YCoMn in Pmma | r²SCAN | cell volume (6 atoms): 104.0 Å³
cubic TlCl in #225 | r²SCAN | cell volume: 266.6 Å³ | number of atoms in the cell: 8
KAgBr2 in P4/nmm | MACE-MPA-0+D3(BJ) (machine-learned potential) | cell volume (Z = 2): 259.8 Å³ | volume per atom: 32.48 Å³
Ta2PtSiGe in I4/m | PET-OMat-S (machine-learned potential) | conventional cell volume: 633.9 Å³ | number of atoms in the cell: 40
bcc K | BEEF-vdW | cell volume V: 150.0 Å³ | number of atoms in the cell: 2
hexagonal AuYSi in #189 | r²SCAN | cell volume V (9 atoms): 176.4 Å³
orthorhombic ordered Ga₀.₇₅Al₀.₂₅P in #25 | PBE | volume of the unit cell (8 atoms): 166.8 Å³
BaAg2 in Fd-3m | PBE | cell volume V (24 atoms): 645.1 Å³